DFT results

HSE06 run on Pr1 Te2 Tl1 [R-3m, No. 166], hole-type charge carriers finished: thermoelectric power at 300 K and a carrier density of 1e+18 cm⁻³ = 288 μV K⁻¹, thermoelectric power at 300 K and a carrier density of 1e+19 cm⁻³ = 118 μV K⁻¹, thermoelectric power at 300 K and a carrier density of 1e+20 cm⁻³ = 35 μV K⁻¹
r²SCAN with HSE06 band edges run on Ruddlesden-Popper Sr2HfO4 [I4/mmm], La on Sr's site, in the growth that favours it most (remark: further charges may be stable; The perfect crystal gains by a distortion that a defect or a carrier set off in another calculation, so it is probably unstable at 0 K, and these numbers are for the undistorted form) finished: E_f(q = +1, E_F = E_VBM) = -4.09 eV
r2SCAN run on C4 Dy4 Ni13 [Cmmm, No. 65] (remark: metallic, and in good metals electrons carry most of the heat) finished: Pugh's ductility index (B/G) = 2.48, longitudinal wave speed c_L = 5.40 km s⁻¹, shear sound velocity = 2.76 km s⁻¹, mean sound speed = 3.10 km s⁻¹, Debye temperature = 396 K, κ_min = 1.1 W/m-K
r²SCAN+SOC run on K2ZrGe2O7 [C2/c], electrons finished: thermoelectric power at 600 K and a carrier density of 1e+18 cm⁻³ = -502 μV K⁻¹, thermoelectric power at 600 K and a carrier density of 1e+19 cm⁻³ = -307 μV K⁻¹, thermoelectric power at 600 K and a carrier density of 1e+20 cm⁻³ = -136 μV K⁻¹, thermoelectric power at 600 K and a carrier density of 1e+21 cm⁻³ = -65 μV K⁻¹